Simulation summary

* RbHgSbSe3 (P21/c): r²SCAN+rVV10 distance to the convex hull 0.0 meV/atom, E_coh per atom 2.71 eV per atom, ρ 5.79 g/cm^3, ΔH_f (incl. SOC) -0.633 eV per atom
* Cu(NH3)2CO3 (P21/c): r²SCAN+U+rVV10 distance to the convex hull 38 meV/atom, ρ 2.49 g/cm^3
* Ba8Mg (I4/mmm): r2SCAN distance to the convex hull 23 meV/atom, E_coh per atom 1.99 eV per atom, ρ 3.40 g/cm^3
* K8Bi2Te (Immm): r²SCAN+rVV10 distance to the convex hull 7 meV/atom, E_coh per atom 2.05 eV per atom, ρ 3.19 g/cm^3, ΔH_f (incl. SOC) -0.680 eV per atom
* La6Al2SiS14 (P3): r2SCAN distance to the convex hull 0.0 meV/atom, E_coh per atom 5.41 eV per atom, ρ 4.19 g/cm^3
* C14H20CaO2 (Fdd2): r²SCAN+rVV10 distance to the convex hull 217 meV/atom, E_coh per atom 4.61 eV per atom, ρ 1.32 g/cm^3
* MnNbVO6 (Cm): r²SCAN+U distance to the convex hull 36 meV/atom, ρ 4.55 g/cm^3
* Na4Co3PaO8 (C2/m): r²SCAN+U distance to the convex hull 54 meV/atom, ρ 5.60 g/cm^3, ΔH_f (incl. SOC) -2.048 eV per atom
* TlAuCl5 (P-1): r²SCAN+rVV10 distance to the convex hull 41 meV/atom, E_coh per atom 2.52 eV per atom, ρ 4.85 g/cm^3, ΔH_f (incl. SOC) -0.687 eV per atom
* InB3O6 (C2): r2SCAN distance to the convex hull 43 meV/atom, E_coh per atom 6.17 eV per atom, ρ 3.37 g/cm^3
* Li2AgNp3S8 (R3m): r2SCAN distance to the convex hull 65 meV/atom, E_coh per atom 4.55 eV per atom, ρ 5.36 g/cm^3, ΔH_f (incl. SOC) -1.498 eV per atom
* Sr3CoRu2O9 (P-3m1): r²SCAN+U distance to the convex hull 0.0 meV/atom, ρ 6.06 g/cm^3
* ZnFeVO4 (C2/m): r²SCAN+U distance to the convex hull 0.0 meV/atom, ρ 5.25 g/cm^3
* LaCuO3 (Pbcm): r2SCAN distance to the convex hull 23 meV/atom, E_coh per atom 5.51 eV per atom, ρ 5.99 g/cm^3
* Zr2NiRuSb2 (I-42d): r2SCAN distance to the convex hull 0.0 meV/atom, E_coh per atom 5.42 eV per atom, ρ 8.11 g/cm^3, ΔH_f (incl. SOC) -0.845 eV per atom
* CaAg2CuF6 (P21/c): r²SCAN+U distance to the convex hull 48 meV/atom, ρ 5.23 g/cm^3
* calcium orthotellurate (R-3): r2SCAN distance to the convex hull 0.0 meV/atom, E_coh per atom 5.18 eV per atom, ρ 4.06 g/cm^3, ΔH_f (incl. SOC) -2.613 eV per atom
* Ag2HgSnTeS3 (Cm): r²SCAN+rVV10 distance to the convex hull 49 meV/atom, E_coh per atom 3.03 eV per atom, ρ 6.05 g/cm^3, ΔH_f (incl. SOC) -0.243 eV per atom
* Ho(C2O4)F·4H2O (C2/c): r²SCAN+rVV10 (remark: 4f levels left out) distance to the convex hull 43 meV/atom, ρ 2.76 g/cm^3
* Rb2VTe2S (P-1): r²SCAN+rVV10 distance to the convex hull 68 meV/atom, E_coh per atom 3.51 eV per atom, ρ 3.84 g/cm^3, ΔH_f (incl. SOC) -1.064 eV per atom
* Li3Mg5PbSb3 (R3m): r²SCAN+rVV10 distance to the convex hull 8 meV/atom, E_coh per atom 2.66 eV per atom, ρ 4.00 g/cm^3, ΔH_f (incl. SOC) -0.549 eV per atom
* La8Y2In (C2/m): r2SCAN distance to the convex hull 37 meV/atom, E_coh per atom 3.93 eV per atom, ρ 6.00 g/cm^3
* KNiPdBr6 (C2): r²SCAN+U+rVV10 distance to the convex hull 74 meV/atom, ρ 4.23 g/cm^3
* SrDyIO6 (P-31c): r2SCAN (remark: 4f levels left out) distance to the convex hull 0.0 meV/atom, ρ 5.71 g/cm^3, ΔH_f (incl. SOC) -2.077 eV per atom